Computed values

With DFT (r2SCAN), we obtain for BaCu4SbAs2 [P4/mmm] a convex hull distance ΔE_hull of 36 meV per atom, a cohesive energy of the solid of 3.60 eV atom⁻¹, an electronic DOS g(EF) of 0.34 per eV per atom, an unenhanced Sommerfeld coefficient γ of 6.48 mJ/(mol K²), a density of 6.89 g cm⁻³ and a formation energy per atom including spin-orbit coupling of -0.357 eV atom⁻¹. With DFT (r2SCAN), we obtain for Sc7As3 [P63mc] a convex hull distance ΔE_hull of 0.0 meV per atom, a cohesive energy of the solid of 4.68 eV atom⁻¹, an electronic DOS g(EF) of 0.47 per eV per atom, an unenhanced Sommerfeld coefficient γ of 11.0 mJ/(mol K²) and a density of 4.27 g cm⁻³. Experiment gives Sc7As3 (tetragonal, I4/mcm) a density of 4.31 g/cm³ (X-ray density, X-ray diffraction). Calculations on Ba8ZnN2 [C2/m, no. 12] with r²SCAN+rVV10 yield a convex hull distance ΔE_hull of 73 meV per atom, a cohesive energy of the solid of 2.96 eV atom⁻¹, an electronic DOS g(EF) of 0.34 per eV per atom, an unenhanced Sommerfeld coefficient γ of 8.9 mJ/(mol K²) and a density of 3.44 g cm⁻³. Calculations on Sr2NiPd3Sn4 [P-4m2, no. 115] with DFT (r2SCAN) yield a convex hull distance ΔE_hull of 18 meV per atom, a cohesive energy of the solid of 4.01 eV atom⁻¹, an electronic DOS g(EF) of 0.49 per eV per atom, an unenhanced Sommerfeld coefficient γ of 11.6 mJ/(mol K²), a density of 7.51 g cm⁻³ and a formation energy per atom including spin-orbit coupling of -0.646 eV atom⁻¹. With DFT (r2SCAN), we obtain for La2Ag4Zn3Ga [P-4m2, no. 115] a convex hull distance ΔE_hull of 77 meV per atom, a cohesive energy of the solid of 2.95 eV atom⁻¹, an electronic DOS g(EF) of 0.68 per eV per atom, an unenhanced Sommerfeld coefficient γ of 16.1 mJ/(mol K²) and a density of 7.69 g cm⁻³. Calculations on Mg3ZnIn2 [P4/mmm] with DFT (r2SCAN) yield a convex hull distance ΔE_hull of 37 meV per atom, a cohesive energy of the solid of 2.00 eV atom⁻¹, an electronic DOS g(EF) of 0.36 per eV per atom, an unenhanced Sommerfeld coefficient γ of 5.04 mJ/(mol K²) and a density of 4.86 g cm⁻³. Calculations on Sr2Pd3Bi5 [Cmc2_1, no. 36] with r²SCAN+rVV10 yield a convex hull distance ΔE_hull of 39 meV per atom, a cohesive energy of the solid of 3.56 eV atom⁻¹, an electronic DOS g(EF) of 0.35 per eV per atom, an unenhanced Sommerfeld coefficient γ of 8.2 mJ/(mol K²), a density of 9.88 g cm⁻³ and a formation energy per atom including spin-orbit coupling of -0.539 eV atom⁻¹. With DFT (r2SCAN), we obtain for TiPd15Sn4 [P4/mmm, no. 123] a convex hull distance ΔE_hull of 0.0 meV per atom, a cohesive energy of the solid of 4.50 eV atom⁻¹, an electronic DOS g(EF) of 0.20 per eV per atom, an unenhanced Sommerfeld coefficient γ of 9.4 mJ/(mol K²), a density of 11.16 g cm⁻³ and a formation energy per atom including spin-orbit coupling of -0.529 eV atom⁻¹. With DFT (r2SCAN), we obtain for Ag6TaF12 [R-3, no. 148] a convex hull distance ΔE_hull of 52 meV per atom, a cohesive energy of the solid of 3.79 eV atom⁻¹, an electronic DOS g(EF) of 0.35 per eV per atom, an unenhanced Sommerfeld coefficient γ of 15.8 mJ/(mol K²), a density of 5.81 g cm⁻³ and a formation energy per atom including spin-orbit coupling of -1.908 eV atom⁻¹. With DFT (r2SCAN), we obtain for Ag9Ga2Sn [P4/mmm] a convex hull distance ΔE_hull of 45 meV per atom, a cohesive energy of the solid of 2.86 eV atom⁻¹, an electronic DOS g(EF) of 0.31 per eV per atom, an unenhanced Sommerfeld coefficient γ of 8.8 mJ/(mol K²), a density of 9.67 g cm⁻³ and a formation energy per atom including spin-orbit coupling of 0.034 eV atom⁻¹. Calculations on BaCa2Ag4 [Immm, no. 71] with DFT (r2SCAN) yield a convex hull distance ΔE_hull of 17 meV per atom, a cohesive energy of the solid of 2.81 eV atom⁻¹, an electronic DOS g(EF) of 0.43 per eV per atom, an unenhanced Sommerfeld coefficient γ of 7.14 mJ/(mol K²) and a density of 5.49 g cm⁻³. With DFT (r2SCAN), we obtain for ZrCo4Ni [F-43m, no. 216] a convex hull distance ΔE_hull of 93 meV per atom, a cohesive energy of the solid of 4.99 eV atom⁻¹, an electronic DOS g(EF) of 1.15 per eV per atom, an unenhanced Sommerfeld coefficient γ of 16.26 mJ/(mol K²) and a density of 8.51 g cm⁻³. Calculations on LiPb2PdO6 [P2_1/c, no. 14] with DFT (r2SCAN) yield a convex hull distance ΔE_hull of 37 meV per atom, a cohesive energy of the solid of 3.88 eV atom⁻¹, an electronic DOS g(EF) of 0.29 per eV per atom, an unenhanced Sommerfeld coefficient γ of 6.7 mJ/(mol K²), a density of 8.73 g cm⁻³ and a formation energy per atom including spin-orbit coupling of -0.990 eV atom⁻¹. With DFT (r2SCAN), we obtain for La14YMg [Amm2] a convex hull distance ΔE_hull of 29 meV per atom, a cohesive energy of the solid of 3.80 eV atom⁻¹, an electronic DOS g(EF) of 1.22 per eV per atom, an unenhanced Sommerfeld coefficient γ of 46.1 mJ/(mol K²) and a density of 5.90 g cm⁻³. With DFT (r2SCAN), we obtain for La2AgIn [P4/mmm, no. 123] a convex hull distance ΔE_hull of 18 meV per atom, a cohesive energy of the solid of 3.73 eV atom⁻¹, an electronic DOS g(EF) of 0.82 per eV per atom, an unenhanced Sommerfeld coefficient γ of 7.72 mJ/(mol K²) and a density of 7.08 g cm⁻³. Calculations on CaYRu2In4 [Amm2, no. 38] with DFT (r2SCAN) yield a convex hull distance ΔE_hull of 101 meV per atom, a cohesive energy of the solid of 3.90 eV atom⁻¹, an electronic DOS g(EF) of 0.42 per eV per atom, an unenhanced Sommerfeld coefficient γ of 7.84 mJ/(mol K²) and a density of 7.48 g cm⁻³.